DFT results

At the r2SCAN+rVV10 level, SrF<sub>2</sub>(111) (fluorite type) covered by CuAu(101) (remark: this method failed a lab check: a work of adhesion's change between two substrates) shows a separation work of 0.450 J m⁻², an effective work of adhesion min(W<sub>sep</sub>, 2γ_metal) of 0.454 J m⁻² and a Young contact angle θ<sub>Y</sub> of 133 degrees.

At the r2SCAN+rVV10 level, C14H18Ag2Br4N2 (P21/c) shows an Ag-site V<sub>zz</sub> of -2.62 ×10²¹ V/m², a silver electric field gradient (EFG) asymmetry parameter of 0.34, a N-site V<sub>zz</sub> of -1.66 ×10²¹ V/m², a nitrogen electric field gradient (EFG) asymmetry parameter of 0.20, a N quadrupolar coupling constant C<sub>Q</sub> (absolute value) of 0.821 MHz and a highest N NQR frequency of 0.657 MHz.

According to r2SCAN, ScRh<sub>4</sub>ZnIn<sub>2</sub> (P4/mmm) has a mean Bader charge on scandium atoms of 1.60 e, a mean Bader charge on rhodium atoms of -0.79 e, a mean Bader charge on zinc atoms of 0.43 e and a mean Bader charge on indium atoms of 0.57 e.

At the r2SCAN with HSE06 band edges level, O vacancy in Sr6TiO8 (Fm-3m) (site 24e at 0.2 0 0, in the growth that favours it most) (remark: further charges may be stable) shows a formation energy for E<sub>F</sub> in the middle of the band gap of -1.54 eV.

At the r2SCAN level, Ti2TcRu (Fm-3m) shows an unscreened Drude plasma energy of 6.37 eV, a ħω of the lowest plasmon of 10.92 eV, a solar absorptivity of the opaque material of 41 %, a visible transmittance T<sub>vis</sub> at a film thickness of 10 nm of 9 % and an average interband ε₂ between 800 and 2500 nm of 13.

According to SevenNet-0 (machine-learned potential), B<sub>3</sub>GaSb<sub>4</sub> (P3m1) has a ΔE<sub>f</sub> of 0.3 eV per atom.

According to r2SCAN with HSE06 band edges, Ge-site vanadium in KTP-type potassium germanyl phosphate (4a position (0.13, 0.5, 0.56), optimal growth conditions for forming this defect) (remark: further charges may be stable) has a ΔE<sub>f</sub>(q = +1) with the Fermi energy at the VBM of -2.27 eV, a ΔE<sub>f</sub>(q = -1) with the Fermi energy at the VBM of 3.94 eV and a ΔE<sub>f</sub>(q = -3) with the Fermi energy at the VBM of 15.91 eV.

According to r2SCAN+rVV10, Zn(0001) on RuO2(100) (rutile structure) (remark: this method failed its lab check) has a separation work of 1.43 J m⁻², an effective work of adhesion min(W<sub>sep</sub>, 2γ_metal) of 1.15 J m⁻² and a Young contact angle θ<sub>Y</sub> of 0 degrees.

At the HSE06 level, SrCaAuBi (1 1 1) (F-43m) (top layer half a plane of Au, then Sr, from the bulk band edges) shows an E<sub>vac</sub> − E<sub>VBM</sub> of 2.7 eV.

According to HSE06, Pd<sub>8</sub>Bi<sub>2</sub>S (Immm) has a calculated SOC-corrected band gap of 0.00 eV.

At the revPBE+D3 level, tetragonal cerium dicarbide (I4/mmm) shows a total magnetic moment per atom of 0.0 Bohr magnetons per atom.

According to HSE06, a pair made of As-site Te and As-site Te in zinc-blende aluminum arsenide (remark: shallow levels aren't counted) has a maximum stable defect charge q of 2 e.

At the r2SCAN+rVV10 shifted to the HSE06 gap level, RbInGa<sub>2</sub>Br<sub>8</sub> (P-3) shows an ordinary refractive index at 589 nm of 1.91 and a real part of the refractive index for E ∥ c at 589 nm of 1.96.

According to r2SCAN+rVV10, InRhBr<sub>6</sub> (C2) has an atomic volume of 28 Å3/atom.

According to r2SCAN, SrPd<sub>2</sub>Si<sub>2</sub> (Fddd) has a PDOS(E<sub>F</sub>) of strontium 4d orbitals per eV per atom of Sr of 0.53, a PDOS(E<sub>F</sub>) of palladium 4d orbitals per eV per atom of Pd of 0.29 and a PDOS(E<sub>F</sub>) of silicon 3p orbitals per eV per atom of Si of 0.55.

At the r2SCAN+U level, Ce<sub>3</sub>Th<sub>3</sub>O<sub>11</sub> (Pm) shows a ΔE<sub>f</sub> of -4.0 eV per atom.